Computed values

With MACE-MPA-0 (machine-learned potential), we obtain for ordered Ge0.75Si0.25O2 (C2/m) a volume of the conventional unit cell of 222.6 Å³ and a number of atoms in the cell of 24.